DFT results

According to GGA-PBEsol, CdSr₂O₂I₂ (C2/m) (fixed Sr₂ZnO₂I₂ cell) has a mean NN distance of 2.483 Å and an average distance from the Cd site to its 2 nearest neighbors of 2.019 Å.
According to HSE, PtIrNiCr (Pmmm) has an electronic density of states near the Fermi level (within about 0.2 eV) of 0.559 states/eV per atom, a spin polarization P close to the Fermi level of 8.88 % and a largest local magnetic moment (spin contribution) of 3.266 μB.
According to r²SCAN, CuRhMn₂ (Pmm2) has a L* (CIELAB colour) of 80, a colour parameter a* of 0.00, a b* coordinate in CIELAB colour space of 1 and a C*ab of 1.
At the r²SCAN level, a neutral Y vacancy in YInAl2N4 (I-4) (40-atom cell, from the pure elements) shows a formation enthalpy of 8.66 eV.